First-principles data

Formula, Symmetry, System, Functional, Remark, Result
TiNi₁₂Sn₃, #123, -, DFT-r2SCAN, -, maximum ρλ over the transport axes 35.6 ×10⁻¹⁶ Ω m²
"PbSnO₃/BaTiO₃ interface, pseudomorphic on BaTiO₃(001)", -, -, a dielectric-dependent hybrid with spin–orbit coupling, this method failed a lab check: barrier for electrons, conduction band lineup (BaTiO₃ measured from PbSnO₃) -0.205 eV
EuAu2GaAl, P4/nmm, -, DFT-r2SCAN, -, shortest Au–Ga bond length 2.55 Å; shortest Au–Al bond length 2.59 Å; shortest Eu–Ga bond length 3.34 Å
Na₃OsN₃, #63, -, DFT-r2SCAN, -, average partial charge on sodium by Bader partitioning 0.86 e; average partial charge on osmium by Bader partitioning 1.24 e; average partial charge on nitrogen by Bader partitioning -1.27 e
InGeSbO₆, #102, at 300 K, DFT-r2SCAN, -, ω at 50% κph accumulation 85 cm^-1; ω at 90% κph accumulation 212 cm^-1
Ca2MgAu6, P-3m1, -, DFT-r2SCAN, -, density of states at the Fermi level with spin-orbit coupling 0.28 per eV per atom
Sr2Ca2MgCdP4, Cm, +1% uniaxial strain along [100], DFT-r2SCAN, -, "harmonic mean of the directional hole effective masses 0.455 m_e; E(ε) − E(0) 0.516 meV/atom; uniaxial stress (+ tensile, − compressive) 0.686 GPa"
TaNb₃P₄, #1, -, DFT-r2SCAN, -, lattice parameter a 4.716 Å; cell length b 6.190 Å; unit cell dimension c 9.432 Å
scrutinyite (lead(IV) oxide), -, "(010) slab, 5.9 Å film", GAM, -, "calculated direct gap Eg,dir 0.532 eV"
wurtzite AlN, P63mc, B on Al's site next to interstitial N, DFT-HSE06, another spin is within 0.1 eV, M_tot (q = +1) 2 Bohr magnetons
Sr₂Fe₂OSe₂F₂, #139, -, DFT-r2SCAN, -, magnetization M 0.89 μB per atom
Sr₂Co(BO₃)₂, #12, "(201̄) slab, top layer O, then B", r2SCAN+U, -, calculated surface gap 3.26 eV
CdSb2F12, P-1, -, r2SCAN+rVV10, -, electric field gradient Vzz at Cd 2.11 ×10²¹ V/m²; ηQ(Cd) 0.87; electric field gradient Vzz at Sb 4.36 ×10²¹ V/m²; ηQ(Sb) 0.22; Sb quadrupolar coupling constant CQ (absolute value) 57.3 MHz; highest nuclear quadrupole resonance frequency of antimony 17.0 MHz
TeO₂ (tellurium(IV) oxide), #43, tin on the tellurium site, DFT-HSE06, further charges may be stable, (0/2-) defect level above the top of the valence band 2.47 eV; (0/2-) defect level below the bottom of the conduction band 1.93 eV
Sc₃AgAl, #63, -, DFT-r2SCAN, -, number of electrons outside the atoms per formula unit 0.28
Bi2Te3, P-3m1, electrons, HSE06 with spin–orbit coupling, -, Seebeck coefficient α for a doping density of 1e+18/cm³ at 600 K -60 uV/K; Seebeck coefficient α for a doping density of 1e+19/cm³ at 600 K -107 uV/K; Seebeck coefficient α for a doping density of 1e+20/cm³ at 600 K -64 uV/K
LaOBr, P4/nmm, holes, HSE06 with spin–orbit coupling, -, Seebeck coefficient α for a doping density of 1e+18/cm³ at 600 K 709 uV/K; Seebeck coefficient α for a doping density of 1e+19/cm³ at 600 K 511 uV/K; Seebeck coefficient α for a doping density of 1e+20/cm³ at 600 K 319 uV/K; Seebeck coefficient α for a doping density of 1e+21/cm³ at 600 K 149 uV/K
ZnAl₂Cl₈, #12, -, r2SCAN+rVV10 shifted to the HSE06 gap, -, optical absorption edge at 1 μm⁻¹ (direct transitions only) 6.04 eV; calculated absorption threshold measured from the band-gap energy 0.22 eV; optical absorption edge at 10 μm⁻¹ (direct transitions only) 6.33 eV; absorption coefficient at 589 nm from direct transitions 0.00 per μm; photovoltaic efficiency limit of a 0.5 μm film from direct optical transitions 0.0 %
Ba₅SiSb₂, #62, -, r2SCAN+rVV10, -, electron mass parallel to the b-axis 0.71 m_e; electron effective mass along a 0.88 m_e; c-axis electron effective mass 0.99 m_e
Y₅Ru₃, #140, -, DFT-r2SCAN, -, imaginary part of the interband dielectric function at 0.5 eV 72; imaginary part of the interband dielectric function at 0.75 eV 50; imaginary part of the interband dielectric function at 1 eV 37; imaginary part of the interband dielectric function at 1.25 eV 32; imaginary part of the interband dielectric function at 1.5 eV 30; imaginary part of the interband dielectric function at 2 eV 23
NdCoAsO, P4/nmm, -, DFT-r2SCAN, -, average partial charge on neodymium by Bader partitioning 2.05 e; average partial charge on cobalt by Bader partitioning 0.06 e; average partial charge on arsenic by Bader partitioning -0.73 e; average partial charge on oxygen by Bader partitioning -1.38 e
NaCdPO₄ (sodium cadmium orthophosphate), #62, at 600 K, DFT-r2SCAN, -, "κL,a 1.3 W m-1 K-1; b-direction phonon thermal conductivity kph 1.9 W m-1 K-1; lattice thermal conductivity along the c axis 1.6 W m-1 K-1"
"fcc Pt(100) on an orthorhombic HfSi(110) substrate, lattice match 2", -, -, r2SCAN+rVV10, -, work per unit area to separate the interface into two free surfaces 5.01 J m-2; shortest interfacial contact distance 2.24 Å; work function difference (Pt minus HfSi) 2.01 eV
FeCuAl2, P4/mmm, -, DFT-r2SCAN, -, unscreened intraband plasma energy 4.98 eV; smallest principal value of unscreened ħω_p 2.87 eV; ħω of the lowest plasmon 18.66 eV; plasmonic quality factor −ε1/ε2 at 633 nm 0.11; solar absorptance αs (opaque) 45 %; daylight transmission at 10 nm thickness 32 %